First-principles data

a film of Ag₅SbS₄(110) (Cmc2₁) on Sb₂Te₃(0001) (R-3m) was studied in r2SCAN+rVV10 with HSE06 band edges, where its barrier height for holes going from Ag₅SbS₄ to Sb₂Te₃ equals -1.17 eV and its barrier height for electrons going from Sb₂Te₃ to Ag₅SbS₄ equals 0.0939 eV. Within r2SCAN+rVV10, I-42d CdSnAs2(110) on F-43m InP(110) (remark: not checked against measurements) is found to have a barrier height for holes going from CdSnAs₂ to InP of 0.38 eV and a barrier height for electrons going from InP to CdSnAs₂ of -0.67 eV.